First-principles data

When the Zr 3d5/2 photoelectron line of TiP-type ZrP is calculated with HSE06, the binding energy from the Fermi level is 178.75 eV.
We ran r2SCAN+U on NiP2O7 (#2) and found that its electron density of states mass is 3.7 m_e, its effective density of conduction states at 300 K is 1.8e+20 per cm³, its distance to the next conduction band of its spin is 0.02 eV, its hole mass is 5.6 m_e, its hole density of states mass is 3.8 m_e and its effective density of valence states at 300 K is 1.9e+20 per cm³.
When the (103) surface of SmNi2Sn2 (P4/nmm) (no spin) is calculated with r²SCAN, the work function is 4.13 eV.
We ran PBEsol on BaAu2O4 (#88) (temperature: 300) and found that its lattice thermal conductivity along c at 300 K by the Boltzmann equation in PBEsol is 11.92 W/(m K).
When electron transport in CaC2 (#139) is calculated with r2SCAN with spin–orbit coupling, the Seebeck coefficient at 900 K (doping 1e+18 per cm³) is -616 μV/K, the Seebeck coefficient at 900 K (doping 1e+19 per cm³) is -419 μV/K, the Seebeck coefficient at 900 K (doping 1e+20 per cm³) is -227 μV/K and the Seebeck coefficient at 900 K (doping 1e+21 per cm³) is -77 μV/K.
We ran PBEsol on ordered Hg0.2Zn0.8Te (#119) (remark: doubtful) and found that its mean electronic relative permittivity is 10.34 and its long-wavelength refractive index (mean over directions) is 3.215.
When Lu2CdS4 thiospinel (at T = 600 K) is calculated with r²SCAN, the frequency below which heat is carried (50%) is 28 cm-1 and the frequency below which heat is carried (90%) is 87 cm-1.
When K2Li2PtO4 (#12) is calculated with r²SCAN, the lowest optical phonon at the zone centre (negative if imaginary) is 90.96 cm⁻¹.
We ran r²SCAN on DyTaO4 (#13) (at T = 600 K) and found that its frequency below which heat is carried (50%) is 68 cm-1 and its frequency below which heat is carried (90%) is 378 cm-1.
When Y2Cu2Sn (#127) is calculated with r²SCAN, the states at Fermi level with spin-orbit coupling is 0.54 per eV per atom.
When antifluorite Na2S is calculated with PBEsol+D3(BJ), the computed band gap is 2.44 eV.
We ran r²SCAN on Y2Ag2Zn15 (#166) and found that its absorption of a small sphere in water (400 to 700 nm) is 12 μm²/μm³ and its absorption of a small sphere in water (700 to 1350 nm) is 4.5 μm²/μm³.
We ran vdW-DF-C09 on Ni4AgCu (#38) and found that its density of states within about 0.2 eV of the Fermi level is 1.582 states/eV per atom, its spin polarisation near the Fermi level is -73.69 % and its largest spin moment on one atom is 0.505 μB.
When LaPdGe (#109) is calculated with r²SCAN, the unscreened plasma energy of free electrons is 3.09 eV, the least unscreened plasma energy over polarisations is 2.54 eV, the lowest plasmon is 12.16 eV, the plasmonic quality −ε1/ε2 at 633 nm is 0.36, the sunlight absorbed by an opaque piece is 46 % and the daylight through a 10 nm film is 44 %.
We ran r2SCAN+rVV10 on MgCd4Se5 (I-4) (at 300 K) and found that its lattice thermal conductivity is 4.3 W/(m K), its isotopically pure lattice thermal conductivity is 4.3 W/(m K), its lattice thermal conductivity in 100 nm grains is 1.8 W/(m K), its lattice thermal diffusivity is 3.0 mm²/s, its isochoric heat capacity is 1.42 MJ/(m³ K) and its heat capacity weighted anharmonic linewidth percent of frequency is 2.1.
We ran LDA on ordered Sc0.25In0.5Al0.25N (#160) and found that its formation energy is -1.10 eV per atom.
When ZrSi2O6 (#15) is calculated with Boltzmann equation in r2SCAN, the share of the lattice thermal conductivity that is tunnelling between modes at 300 K by the Boltzmann equation in r2SCAN is 3.77 %, the ratio of the lattice thermal conductivity in r2SCAN at 300 K in the best direction to that in the worst is 1.64, the lattice thermal conductivity in r2SCAN at 300 K in the worst direction is 7.28 W/(m K), the mean width of the phonons, as a share of their frequency, in r2SCAN at 300 K is 1.2 % and the mean lattice thermal conductivity at 300 K by the Boltzmann equation in r2SCAN is 9.09 W/(m K).
We ran r2SCAN+U on FeSiP3O11 (#167) and found that its nearest neighbours (P–O) is 1.49 Å, its nearest neighbours (Si–O) is 1.58 Å and its nearest neighbours (Fe–O) is 1.99 Å.
We ran r²SCAN on Sc5Sb4As (I4/mmm) and found that its shear modulus is 43.3 GPa, its Young's modulus is 108 GPa, its Poisson ratio is 0.25, its density is 5.34 g/cm³, its hydrostatic bulk modulus is 72.8 GPa and its universal anisotropy index is 0.80.
When SrHfP2 (#166) is calculated with HSE06, the lowest optical phonon at the zone centre (negative if imaginary) is 100.0 cm⁻¹.
When the (100) surface of SrV3O7 (Pnma) (ending in 2 O over O) is calculated with r2SCAN+U, the outer atoms move out from slab middle (O) is 0.10 Å.
We ran r2SCAN+rVV10 on Fm-3m SrO(100) on I4/mmm Ba2ZrO4(001) and found that its work of separation is 0.58 J/m², its shortest distance across is 2.59 Å and its interface dipole is 0.41 eV.
When ScNb2Mn3 (#123) (under an applied pressure of 2 GPa) is calculated with r²SCAN (remark: doubtful: the run may have ended in a false, metastable or unconverged electronic or spin state), the lowest optical phonon at the zone centre (negative if imaginary) is 96.66 cm⁻¹.
When SrLa8Co2 (#12) is calculated with r²SCAN, the mean Bader basin volume (Sr) is 26.8 Å³, the mean Bader basin volume (La) is 35.9 Å³ and the mean Bader basin volume (Co) is 26.2 Å³.